Calculations on monoclinic Tl2YScS4 [P2/m, No. 10] with r²SCAN+rVV10 shifted to the HSE06 gap yield a refractive index n (λ → ∞) of 2.66, a high-frequency relative permittivity of 7.08, a 589 nm refractive index of 2.87, a Δn(λ → ∞) of 0.114, a birefringence (λ = 589 nm) of 0.153 and a photon energy at which the direct absorption coefficient reaches 1 μm⁻¹ of 2.93 eV.

Calculations on an O vacancy in monoclinic gallium niobate (GaNbO4) [C2/m, No. 12] (4i site at (0.14, 0, 0.02)) with r²SCAN with HSE06 band edges yield a zero-phonon line for hole capture in charge state 0 of 2.98 eV, a Franck-Condon shift d_FC for capture of a hole by a center of charge 0 of 1.68 eV, an average phonon energy ⟨ħω⟩ for hole trapping at a defect of charge 0 of 39 meV, a lower-bound Huang-Rhys factor for capture of a hole by the defect with charge 0 of 43.4 and a PL peak position for radiative hole capture by the 0 charge state of 1.30 eV.

Calculations on tetragonal GaTh5Se4 [I4/m, No. 87] with r²SCAN+rVV10 yield a D(E_F) of 0.59 per eV per atom.

Calculations on the (110) surface of CoAgCu [C2/m] (10.1 Å film) with PBEsol yield a net magnetic moment μ of 0.56 μB/atom.

Calculations on an orthorhombic Sc7Al3(100) slab [Immm, No. 71] with PBEsol yield a surface energy of 1.35 J/m2.

With r²SCAN+rVV10, we obtain for C13H15NO3 [P-1] a H–N nearest-neighbor distance of 1.03 Å, a C–H nearest-neighbor distance of 1.08 Å, a C–O nearest-neighbor distance of 1.22 Å, a minimum C–C interatomic distance of 1.33 Å and a C–N nearest-neighbor distance of 1.35 Å.

Calculations on rhombohedral YMn2Si [R3m, No. 160] with r²SCAN + SOC yield a MCA constant of 1.38 MJ/m³ and a magnetic anisotropy energy (MAE) of 0.32 meV per magnetic atom.

Calculations on Zr5RuAl4 [P4/mmm] with rev-vdW-DF2 yield a DOS within ~0.2 eV of E_F of 0.733 states/eV per atom.